Simulation summary

r²SCAN predicts that Lu₂ZnNi₂ (Immm, #71) has a mass per unit volume of 10.34 g cm⁻³, a mean nearest-neighbour distance of 2.562 Å, a cell length a of 4.129 Å, a cell length b of 5.264 Å, a unit-cell edge length c of 7.875 Å and a Ni-site bond length averaged over the 3 nearest neighbours of 2.476 Å.
revTPSS predicts that WAl₁₂ (Im3̄, #204) has a mass per unit volume of 3.96 g cm⁻³ and a density of states at the Fermi level of 0.28 per eV per atom. Experimentally, it has a density of 3.88 g/cm³ (cubic).
r²SCAN gives LaRhPdBiAs (P4/nmm, #129) a mass per unit volume of 9.704 g cm⁻³, a mean nearest-neighbour distance of 2.732 Å, a cell length a of 4.585 Å, a unit-cell edge length c of 10.29 Å and an average bond length from Bi to its 5 closest atoms of 2.738 Å.
r²SCAN gives Ta₃Co₃C (Fd3̄m, #227) a mass per unit volume of 13.41 g cm⁻³, an E_hull (compound itself excluded from the hull) of 57 meV per atom, an E_coh of 6.82 eV atom⁻¹ and a density of states at the Fermi level of 0.95 per eV per atom.
r²SCAN gives YF₃ (P3̄c1, #165) a mass per unit volume of 5.28 g cm⁻³, an E_hull (compound itself excluded from the hull) of 27 meV per atom and an E_coh of 6.15 eV atom⁻¹. When YF3 (Pnma) is measured, the cohesive energy is 6.14 eV per atom (heats of formation). When YF3 (orthorhombic, Pnma) is measured, the density is 5 g/cm³.
r²SCAN predicts that Na₅Ca₂SF₂ (P3̄m1, #164) has a mass per unit volume of 1.59 g cm⁻³, an E_hull (compound itself excluded from the hull) of 91 meV per atom and a density of states at the Fermi level of 0.27 per eV per atom.
r²SCAN gives rocksalt CaO (Fm3̄m, #225) ((110) in-plane biaxial strain of +2%) a mass per unit volume of 3.253 g cm⁻³, a mean nearest-neighbour distance of 2.416 Å, a shortest O–X distance (X in the first shell) of 2.416 Å, a longest O bond length in the first coordination shell of 2.453 Å and an out-of-plane strain normal to (110) of -1.048 %. In the lab, unstrained CaO (Fm-3m) shows a density of 3.32 g/cm³ (293 K, approximate).
r²SCAN predicts that Y2MoO5 (P42/m) has a mass per unit volume of 5.53 g cm⁻³, an E_hull (compound itself excluded from the hull) of 66 meV per atom and an E_coh of 6.71 eV atom⁻¹.
r²SCAN gives BaCaBiF (P4/nmm, #129) a mass per unit volume of 5.496 g cm⁻³, a mean nearest-neighbour distance of 2.950 Å, a cell length a of 4.994 Å and a Ca-site bond length averaged over the 8 nearest neighbours of 3.354 Å.
r²SCAN predicts that ZrCr₂MnO₈ (Cm, #8) has a mass per unit volume of 4.423 g cm⁻³, a mean nearest-neighbour distance of 1.836 Å, a cell length a of 12.22 Å, a cell length b of 3.801 Å, a unit-cell edge length c of 6.381 Å and a ∠(a, c) of the conventional cell of 106.6 °.
r²SCAN predicts that W2Mo (Cmcm) has a mass per unit volume of 16.21 g cm⁻³, an E_hull (compound itself excluded from the hull) of 8 meV per atom, an E_coh of 7.19 eV atom⁻¹ and a density of states at the Fermi level of 0.41 per eV per atom.
r²SCAN predicts that Fe2Ni (I4/mmm) has a mass per unit volume of 8.15 g cm⁻³, an E_hull (compound itself excluded from the hull) of 62 meV per atom, an E_coh of 4.68 eV atom⁻¹ and a density of states at the Fermi level of 1.08 per eV per atom.
r2SCAN+rVV10 predicts that Ta2WO7 (P21) has a mass per unit volume of 9.56 g cm⁻³, an E_hull (compound itself excluded from the hull) of 67 meV per atom and an E_coh of 7.27 eV atom⁻¹.
r2SCAN+rVV10 gives CSb₇ (P2/m, #10) a mass per unit volume of 6.24 g cm⁻³, an E_hull (compound itself excluded from the hull) of 20 meV per atom, an E_coh of 3.39 eV atom⁻¹ and a density of states at the Fermi level of 0.06 per eV per atom.
r2SCAN+rVV10 gives amorphous Si₀.₆₂Ca₀.₃₈Ox (remark: a learned potential made the glass) a dens. of 2.70 g cm⁻³.
r2SCAN+rVV10 predicts that vulcanite CuTe has a mass per unit volume of 6.99 g cm⁻³, an E_hull (compound itself excluded from the hull) of -1 meV per atom, an E_coh of 3.39 eV atom⁻¹ and a density of states at the Fermi level of 0.35 per eV per atom. When it is measured, the density is 7.09 g/cm³ (orthorhombic, 298 K) and the cohesive energy is 578 kJ/mol, or 3 eV per atom (heats of formation).
r²SCAN predicts that Nb₃Co₃GeSi₂ (P6̄, #174) has a mass per unit volume of 7.954 g cm⁻³, a mean nearest-neighbour distance of 2.446 Å, a cell length a of 6.195 Å, a unit-cell edge length c of 3.670 Å and a Nb-site bond length averaged over the 15 nearest neighbours of 2.876 Å.
r2SCAN+rVV10 predicts that Pa3Sb4 (I-43d) has a mass per unit volume of 10.21 g cm⁻³, an E_hull (compound itself excluded from the hull) of -36 meV per atom and an E_coh of 5.19 eV atom⁻¹.
r2SCAN+rVV10 predicts that Nd₅Zn₄Cl₂ (I4/mmm, #139) has a mass per unit volume of 6.66 g cm⁻³, an E_hull (compound itself excluded from the hull) of 63 meV per atom and a density of states at the Fermi level of 0.72 per eV per atom.
PBEsol predicts that BaAl2Si2O8 (C2/c) has a mass per unit volume of 3.38 g cm⁻³ and an E_hull (compound itself excluded from the hull) of -28 meV per atom. Experimentally, BaAl2Si2O8 (C2/c) has a density of 3.38 g/cm³ (celsian, single crystal).
r²SCAN gives NiCuSi₂ (Pmmn, #59) a mass per unit volume of 5.89 g cm⁻³, an E_hull (compound itself excluded from the hull) of 11 meV per atom, an E_coh of 4.74 eV atom⁻¹ and a density of states at the Fermi level of 0.19 per eV per atom.
r²SCAN gives Mg2TaO4 (Cm) a mass per unit volume of 6.17 g cm⁻³, an E_hull (compound itself excluded from the hull) of 82 meV per atom and an E_coh of 6.16 eV atom⁻¹.
r2SCAN+D4 gives C₆H₈N₁₀ (P2₁/c, #14) a mass per unit volume of 1.59 g cm⁻³ and an E_hull (compound itself excluded from the hull) of 41 meV per atom.
PBEsol gives Gd₃TiO (P4̄m2, #115) (remark: doubtful) a mass per unit volume of 8.310 g cm⁻³, a mean nearest-neighbour distance of 2.567 Å, a cell length a of 4.758 Å, a unit-cell edge length c of 4.728 Å and a Ti-site bond length averaged over the 12 nearest neighbours of 3.357 Å.